Calculated properties

| formula | space group | system | experiment | theory | remark | refractive index | birefringence |
|---|---|---|---|---|---|---|---|
| beryllium silicon nitride | Pna2_1 | - | - | HSE06, of the electrons alone, at long wavelengths | - | 2.060 | 0.017 |
| CsCl-type caesium iodide | - | - | refractive index 1.74 (infrared) | GGA-PBE | of the electrons alone, at long wavelengths | 1.79 | 0.000 |
| InBr | Cmcm | - | - | RPBE | it relaxed far from the starting structure; of the electrons alone, at long wavelengths | 1.89 | 0.377 |
| NaCl-type lithium iodide | - | at the r2SCAN+rVV10 geometry | refractive index 1.95 (activated scintillator) | r2SCAN+rVV10 with independent particles and HSE06's gap, at long wavelengths | - | 2.03 | 0.000 |
| ZnTa2O6 | P42/mnm | - | - | HSE06+D3 | of the electrons alone, at long wavelengths | 2.16 | 0.0769 |
| β-lead difluoride | - | - | refractive index 1.73 (cubic, at 2000 nm) | HSE06+D3 | of the electrons alone, at long wavelengths | 1.75 | 0.000 |
| PrCOB | Cm | at the r2SCAN+D4 geometry | - | r²SCAN | of the electrons alone, at long wavelengths | 1.75 | 0.0324 |
| LiIO3 | P63 | on the r2SCAN structure | refractive index 1.883 (hexagonal, at 633 nm), size of the birefringence 0.1406 (α, single crystal, at 1060 nm) | r2SCAN with independent particles and r2SCAN's gap, at long wavelengths | - | 2.00 | 0.235 |
| Ca4SbBr5 | I4_1/amd | - | - | r2SCAN, of the electrons alone, at long wavelengths | - | 1.996 | 0.041 |